Computed values

tetragonal CuInSe2(101)/tetragonal AgInS2(101) junction / r2SCAN+rVV10 with dielectric-dependent hybrid r2SCAN band edges (remark: not checked against measurements) / valence offset (film less substrate): 0.78 eV / conduction offset (film less substrate): -0.20 eV
tetragonal XeF2(101)/trigonal Te(10-10) junction / r2SCAN+rVV10 with HSE06 band edges / valence offset (film less substrate): -3.45 eV / conduction offset (film less substrate): 0.01 eV
monoclinic ZnWO4(110)/cubic C(100) junction / r2SCAN+rVV10 with HSE06 band edges / valence offset (film less substrate): -2.66 eV / conduction offset (film less substrate): -3.62 eV
trigonal SiO2(10-10)/orthorhombic Mg2PN3(100) junction / r2SCAN+rVV10 with HSE06 band edges / valence offset (film less substrate): -3.43 eV / conduction offset (film less substrate): -0.72 eV
cubic Li2O(111)/trigonal SiO2(10-10) junction / r2SCAN+rVV10 with HSE06 band edges / valence offset (film less substrate): 1.85 eV / conduction offset (film less substrate): 0.653 eV
orthorhombic LaGaO3(100)/cubic AlAs(110) junction / r2SCAN+rVV10 with HSE06 band edges / valence offset (film less substrate): -3.86 eV / conduction offset (film less substrate): -0.33 eV
monoclinic Ba2TiO4(10-1)/monoclinic SrBi2O4(100) junction / r2SCAN+rVV10 with HSE06 band edges / valence offset (film less substrate): -0.70 eV / conduction offset (film less substrate): 1.53 eV
P-3m1 AgScSe2(10-12) on R-3c ScBO3(10-14) / r2SCAN+rVV10 with HSE06 band edges / valence offset (film less substrate): 3.57 eV / conduction offset (film less substrate): -1.39 eV
rhombohedral CrBr3(0001)/hexagonal BN(0001) junction / r2SCAN+rVV10 with HSE06 band edges / valence offset (film less substrate): -0.79 eV / conduction offset (film less substrate): -3.30 eV
tetragonal AgInS2(110)/tetragonal ZnSnAs2(110) junction / r2SCAN+rVV10 with HSE06 band edges (remark: not checked against measurements) / valence offset (film less substrate): -0.93 eV / conduction offset (film less substrate): -0.12 eV
cubic KF(100)/orthorhombic MoO3(100) junction / r2SCAN+rVV10 with HSE06 band edges / valence offset (film less substrate): 1.60 eV / conduction offset (film less substrate): 6.80 eV
F-43m AlAs(111)A on F-43m GaP(111)B, fit 3 / r2SCAN+rVV10 with dielectric-dependent hybrid r2SCAN band edges (remark: not checked against measurements) / valence offset (film less substrate): 0.01 eV / conduction offset (film less substrate): -0.06 eV
tetragonal CuAlSe2(110)/cubic Si(110) junction / HSE06 (remark: not checked against measurements) / valence offset (film less substrate): -0.74 eV
cubic Ar(111)/rhombohedral SrNiF6(10-10) junction / r2SCAN+rVV10 with HSE06 band edges / valence offset (film less substrate): -0.0257 eV / conduction offset (film less substrate): 6.55 eV
cubic RbCl(110)/cubic ZrOS(110) junction / r2SCAN+rVV10 with HSE06 band edges / valence offset (film less substrate): -1.76 eV / conduction offset (film less substrate): 1.05 eV
rhombohedral NaHoS2(10-11)/orthorhombic Ca2Si(001) junction / r2SCAN+rVV10 with HSE06 band edges (remark: 4f levels left out) / valence offset (film less substrate): -2.78 eV / conduction offset (film less substrate): -0.350 eV